Computed values

GdScSi2 [Pmn21] by PBE => unit cell volume (Z = 2) 161.7 Å³
K2CuMnF6 [Fmmm, no. 69] by r²SCAN+U => unit cell volume 1110 Å³, number of formula units Z 8
CsVAs2Se7 [C2] by r2SCAN => unit cell volume 692.3 Å³, number of atoms in the cell 22
LaScO3 [I4/mcm, no. 140] by PBEsol => unit cell volume 259.2 Å³, number of formula units Z 4
InB4AlN6 [P3m1] by PBEsol => unit cell volume 95.93 Å³, number of atoms in the cell 12, volume per atom 7.994 Å³
PdAuAgSn [I-4m2, no. 119] by PBEsol => unit cell volume 138.4 Å³, number of atoms in the cell 8
In3GaP2As2 [Fmm2, no. 42] by PBEsol => unit cell volume 810.3 Å³, number of formula units Z 4
Zr [Fm-3m, no. 225] by EAM (force field) => unit cell volume (4 atoms) 93.06 Å³
MgZnGe2As4 [Pc, no. 7] by r²SCAN+rVV10 => unit cell volume (16 atoms) 374.1 Å³
Li2Sn [I4/mmm] by r2SCAN => unit cell volume (6 atoms) 111.4 Å³
LuAcO2Cl2 [Pmc21, no. 26] by r2SCAN => unit cell volume (Z = 2) 233.9 Å³
Sc4ZrTi6Mn5P8 [Cmm2, no. 35] by PBEsol => unit cell volume (Z = 2) 687.1 Å³
Sr3Ca3Cd2 [P4/mmm] by r2SCAN => unit cell volume (16 atoms) 636.2 Å³
MgTa4C5 [I4/mmm] by r2SCAN => unit cell volume (20 atoms) 222.8 Å³, volume per atom 11.14 Å³
BaLaAlO4 [I4mm, no. 107] by SevenNet-0 (machine-learned potential) => unit cell volume 195.0 Å³, number of formula units Z 2
c-BAs by LAK => unit cell volume (8 atoms) 112.7 Å³
RbHf3TiN5 [R3m, no. 160] by r2SCAN => unit cell volume (hexagonal axes, Z = 3) 383.1 Å³
Na2MgSe2 [P-4m2] by LAK => unit cell volume 139.1 Å³, number of formula units Z 1, volume per atom 27.83 Å³
zinc blende BeSe [F-43m, no. 216] by RPBE => unit cell volume (8 atoms) 143.3 Å³
BaLa3Pd [Pm-3m, no. 221] by AM05 => unit cell volume (Z = 1) 195.4 Å³, volume per atom 39.07 Å³
ordered LiIn0.5Ga0.5 [F-43m, no. 216] by r2SCAN => unit cell volume 276.8 Å³, number of atoms in the cell 16, volume per atom 17.30 Å³
Cs2MnBr4 [I4/mmm, no. 139] by HSE06 (remark: not the ground state) => unit cell volume 532.7 Å³, number of formula units Z 2
FeSnAl [I4mm] by PET-OMat-S (machine-learned potential) => unit cell volume (6 atoms) 96.14 Å³
ScRu2 [P63/mmc] by r2SCAN => unit cell volume (12 atoms) 193.4 Å³
IrPtNi2Si2 [P4mm, no. 99] by SevenNet-l3i5 (machine-learned potential) => unit cell volume 76.74 Å³, number of formula units Z 1
Ca13Al14 [C2/m] by r2SCAN => unit cell volume 1394 Å³, number of formula units Z 2, volume per atom 25.81 Å³
α-Al2O3 by vdW-DF => unit cell volume (hexagonal axes, Z = 6) 268.7 Å³
AuCr2GaO4 [C2/m, no. 12] by PBE (remark: not the ground state) => unit cell volume (16 atoms) 193.2 Å³
G-phase Ti6Co7Al16 by r2SCAN => unit cell volume (116 atoms) 1596 Å³
InCr3O6 [R3] by r²SCAN+U+rVV10 => unit cell volume (hexagonal axes) 310.5 Å³, number of formula units Z 3
Zr4Ti2MoBi [Amm2, no. 38] by r2SCAN => unit cell volume (Z = 2) 333.0 Å³
Y3LuO [Pm-3m] by OFR2 => unit cell volume (5 atoms) 115.8 Å³